Calculated properties

Calculations on the Fe-Rh-Pt compound Fe2Rh3Pt2 (C2/m, #12) with r2SCAN (remark: not the ground state) yield a cell volume V (Z = 2) of 195.8 Å³.
Calculations on KNaB2S4 (P-1, #2) with r2SCAN+rVV10 yield a cell volume V of 319.8 Å³ and a number of formula units Z of 2.